DFT results

[PBEsol+DMFT] Al8Co4RhIr3 [P4/mmm]: Sommerfeld constant = 21.95 mJ/(mol K²)
[PBEsol+DMFT] WMoHfN3 [Imm2]: Sommerfeld constant = 8.382 mJ/(mol K²)
[r2SCAN meta-GGA] Co9HfSc2 [R-3m]: E_hull = 39 meV atom⁻¹, cohesive energy Ec = 4.93 eV per atom, DOS(EF) = 1.14 per eV per atom, Sommerfeld constant without mass enhancement = 32.4 mJ/(mol K²), mass per unit volume = 8.41 g cm⁻³, energy of formation including the spin-orbit interaction = -0.185 eV per atom
[r2SCAN meta-GGA] BeCu [Pm-3m]: E_hull = 0.0 meV atom⁻¹, cohesive energy Ec = 3.96 eV per atom, DOS(EF) = 0.23 per eV per atom, Sommerfeld constant without mass enhancement = 1.10 mJ/(mol K²), mass per unit volume = 6.31 g cm⁻³
[r2SCAN meta-GGA] AuZn8Ga2 [C2/m]: E_hull = 58 meV atom⁻¹, cohesive energy Ec = 1.90 eV per atom, DOS(EF) = 0.25 per eV per atom, Sommerfeld constant without mass enhancement = 6.6 mJ/(mol K²), mass per unit volume = 8.06 g cm⁻³, energy of formation including the spin-orbit interaction = -0.014 eV per atom
[r²SCAN, harmonic] TlMgF3 [Pm-3m]: r2SCAN first phonon gap ω_top/ω_bottom (no gap = 1) = 1.14, r2SCAN ZPE = 41.7 meV atom⁻¹, r²SCAN-calculated S_vib at 298 K = 145.5 J/(mol K)
[r2SCAN meta-GGA] Ga6MgCa [Pmm2]: E_hull = 116 meV atom⁻¹, cohesive energy Ec = 2.81 eV per atom, DOS(EF) = 0.31 per eV per atom, Sommerfeld constant without mass enhancement = 5.92 mJ/(mol K²), mass per unit volume = 5.08 g cm⁻³
[PBEsol+DMFT] FeV2 [P-3m1], at 2.5 GPa: Sommerfeld constant = 4.620 mJ/(mol K²)